Calculated properties

r²SCAN predicts that Cr12 Ga2 Mn3 Se24 (space group I4̄m2) has an EFG V_zz (Ga) of -2.25 ×10²¹ V/m², an asymmetry parameter of the electric field gradient at Ga of 0.70, a Ga NQCC (absolute value) of 9.31 MHz and a highest nuclear quadrupole resonance frequency of gallium of 5.02 MHz.

r2SCAN+rVV10 gives La1 P2 Rb3 S8 (space group P2₁) an EFG V_zz (La) of -8.70 ×10²¹ V/m², an asymmetry parameter of the electric field gradient at La of 0.78, a La NQCC (absolute value) of 43.3 MHz and a highest nuclear quadrupole resonance frequency of lanthanum of 8.68 MHz.

r²SCAN gives Ag1 Ga2 Rh1 Sc4 (space group R3̄m) an EFG V_zz (Rh) of 2.46 ×10²¹ V/m², an asymmetry parameter of the electric field gradient at Rh of 0.00, an EFG V_zz (Ag) of -1.81 ×10²¹ V/m², an asymmetry parameter of the electric field gradient at Ag of 0.00, an EFG V_zz (Ga) of 1.18 ×10²¹ V/m² and an asymmetry parameter of the electric field gradient at Ga of 0.00.

r²SCAN gives Ag2ZnBi (space group P4/mmm) an EFG V_zz (Ag) of -0.58 ×10²¹ V/m², an asymmetry parameter of the electric field gradient at Ag of 0.00, an EFG V_zz (Zn) of 1.76 ×10²¹ V/m², an asymmetry parameter of the electric field gradient at Zn of 0.00, a Zn NQCC (absolute value) of 5.20 MHz and a highest nuclear quadrupole resonance frequency of zinc of 1.56 MHz.

r²SCAN gives La2 Rh2 Zn1 (space group P4/mbm) an EFG V_zz (La) of -11.8 ×10²¹ V/m², an asymmetry parameter of the electric field gradient at La of 0.84, a La NQCC (absolute value) of 58.6 MHz, a highest nuclear quadrupole resonance frequency of lanthanum of 11.6 MHz, an EFG V_zz (Rh) of 9.81 ×10²¹ V/m² and an asymmetry parameter of the electric field gradient at Rh of 0.22.

r²SCAN gives Ba1 Ge2 Pt1 Si1 (space group I4mm) an EFG V_zz (Ba) of 4.17 ×10²¹ V/m², an asymmetry parameter of the electric field gradient at Ba of 0.00, a Ba NQCC (absolute value) of 23.8 MHz, a highest nuclear quadrupole resonance frequency of barium of 11.9 MHz, an EFG V_zz (Ge) of 10.3 ×10²¹ V/m² and an asymmetry parameter of the electric field gradient at Ge of 0.60.

r²SCAN gives Cu1 Ru1 Si2 Y1 (space group I4̄m2) an EFG V_zz (Cu) of 1.84 ×10²¹ V/m², an asymmetry parameter of the electric field gradient at Cu of 0.00, a Cu NQCC (absolute value) of 9.79 MHz, a highest nuclear quadrupole resonance frequency of copper of 4.89 MHz, an EFG V_zz (Si) of -2.29 ×10²¹ V/m² and an asymmetry parameter of the electric field gradient at Si of 0.04.

r2SCAN+rVV10 predicts that Br6 Cs1 I2 Pd1 (space group C2) has an EFG V_zz (Cs) of -8.74 ×10²¹ V/m², an asymmetry parameter of the electric field gradient at Cs of 0.01, a Cs NQCC (absolute value) of 0.725 MHz, a highest nuclear quadrupole resonance frequency of cesium of 0.155 MHz, an EFG V_zz (I) of 163 ×10²¹ V/m² and an asymmetry parameter of the electric field gradient at I of 0.05.

r²SCAN predicts that Mn1 Sn1 Ti1 (space group P6₃/mmc) has an EFG V_zz (Ti) of -1.66 ×10²¹ V/m², an asymmetry parameter of the electric field gradient at Ti of 0.00, a Ti NQCC (absolute value) of 9.91 MHz, a highest nuclear quadrupole resonance frequency of titanium of 2.12 MHz, an EFG V_zz (Mn) of 3.01 ×10²¹ V/m² and an asymmetry parameter of the electric field gradient at Mn of 0.00.

r2SCAN+rVV10 gives Ag2 Ge1 Se4 Sr1 (space group I222) an EFG V_zz (Ge) of 1.52 ×10²¹ V/m², an asymmetry parameter of the electric field gradient at Ge of 0.13, a Ge NQCC (absolute value) of 7.22 MHz, a highest nuclear quadrupole resonance frequency of germanium of 1.20 MHz, an EFG V_zz (Se) of 29.0 ×10²¹ V/m² and an asymmetry parameter of the electric field gradient at Se of 0.58.

r²SCAN predicts that Ga3 Nb12 Sn1 (space group Pmmm) has an EFG V_zz (Sn) of 2.53 ×10²¹ V/m² and an asymmetry parameter of the electric field gradient at Sn of 0.69.

r2SCAN+rVV10 gives RaSr2Bi2 (space group P-3m1) an EFG V_zz (Bi) of 5.58 ×10²¹ V/m², an asymmetry parameter of the electric field gradient at Bi of 0.00, a Bi NQCC (absolute value) of 56.9 MHz and a highest nuclear quadrupole resonance frequency of bismuth of 9.48 MHz.

r2SCAN+rVV10 predicts that Ac3 Ce1 Cs3 S8 (space group R3̄m) has an EFG V_zz (Ac) of 21.5 ×10²¹ V/m² and an asymmetry parameter of the electric field gradient at Ac of 0.24.

r²SCAN gives Li4SrBr6 (space group Cmcm) an EFG V_zz (Sr) of 3.09 ×10²¹ V/m², an asymmetry parameter of the electric field gradient at Sr of 0.73, a Sr NQCC (absolute value) of 22.8 MHz and a highest nuclear quadrupole resonance frequency of strontium of 3.63 MHz.

r²SCAN predicts that Au2 Bi2 Pd3 (space group C2/m) has an EFG V_zz (Bi) of 11.6 ×10²¹ V/m², an asymmetry parameter of the electric field gradient at Bi of 0.41, a Bi NQCC (absolute value) of 119 MHz and a highest nuclear quadrupole resonance frequency of bismuth of 19.5 MHz.

r2SCAN+rVV10 gives Cs2N2Br (space group C2/m) an EFG V_zz (Cs) of 4.13 ×10²¹ V/m², an asymmetry parameter of the electric field gradient at Cs of 0.91, a Cs NQCC (absolute value) of 0.343 MHz, a highest nuclear quadrupole resonance frequency of cesium of 0.067 MHz, an EFG V_zz (N) of 8.00 ×10²¹ V/m² and an asymmetry parameter of the electric field gradient at N of 0.43.